[r²SCAN] KSb₃O₄Cl₂ (Amm2, orthorhombic), Sb-121 Moessbauer spectrometry: mean isomer shift δ with respect to InSb = -6.16 mm/s
[r2SCAN+rVV10] Ca2Cd2Sb3 (C2/m), 121Sb Mössbauer spectrum: mean isomer shift δ with respect to InSb = 0.63 mm/s
[r2SCAN+rVV10] SnSbP (Cm), 121Sb Mössbauer spectrum: mean isomer shift δ with respect to InSb = -2.27 mm/s
[r2SCAN+rVV10] MnSb2Se4 (C2/m), 121Sb Mössbauer spectrum: mean isomer shift δ with respect to InSb = -6.28 mm/s
[r²SCAN] NiTi₃Sb₂(PO₄)₆ (R3, rhombohedral), Sb-121 Moessbauer spectrometry: mean isomer shift δ with respect to InSb = -5.95 mm/s
[r2SCAN+rVV10] KSbSe₂ (P1̄, triclinic), Sb-121 Moessbauer spectrometry: mean isomer shift δ with respect to InSb = -4.23 mm/s
[r²SCAN] Sr₂MgIr₄Sb₃ (P4̄m2, tetragonal), Sb-121 Moessbauer spectrometry: mean isomer shift δ with respect to InSb = 2.45 mm/s